HSE run on Fe5(PO4)2(P2O7)2 (space group P21, No. 4) finished: theoretical band gap = 1.0 eV
r²SCAN run on Ca2Ni3CuAs4 (space group P-4m2, No. 115) finished: colour CIELAB (L*) = 69, colour CIELAB (a*) = 17, colour CIELAB (b*) = 14, colour CIELAB (C*) = 21
HSE06+D3(BJ) run on C14H8S6 (space group P21/c, No. 14), at 1 gigapascals (remark: doubtful: the cell isn't fully relaxed) finished: theoretical band gap = 1.6 eV
r²SCAN+U run on SrNiTi(PO4)3 (space group R3) finished: electron mass (in the ab plane) = 5.1 m_e, electron mass (along c) = 2.3 m_e
LDA run on SrRu2IrGa4 (space group R-3m, No. 166), neutral Ru-on-Sr antisite defect (RuSr), 32-atom host supercell, chemical potentials taken from the elemental phases (remark: doubtful: it includes the strain energy of another functional's geometry) finished: defect formation energy = 4.2 eV
r²SCAN with HSE06 band edges run on InGaP2(001) with a Tb overlayer (remark: this method failed a lab check: a barrier's change between two contacts on one III–V crystal; this method failed a lab check: a barrier's change between two nitrides or other such compounds on Si or Ge; 4f levels left out) finished: electron barrier = 0.70 eV, hole barrier = 1.04 eV
r²SCAN run on fluorite-type PbO2, at 4.5 gigapascals finished: lattice constant a = 5.284 Å, density = 10.77 g/cm³, mean distance to the nearest neighbour = 2.288 Å, shortest distance from O to its first shell of neighbours = 2.288 Å, longest distance from O to its first shell of neighbours = 2.288 Å, change in volume = -2.556 % [experiment: PbO2 (P42/mnm) at ambient pressure: density = 9.3 g/cm³ (specific gravity); PbO2 (fluorite, Fm-3m) at ambient pressure: a = 5.349 Å]
r²SCAN run on Sr3Ga2Si3 (space group Cmcm, No. 63) finished: absorption of a small sphere in water (400 to 700 nm) = 15 μm²/μm³, absorption of a small sphere in water (700 to 1350 nm) = 9.1 μm²/μm³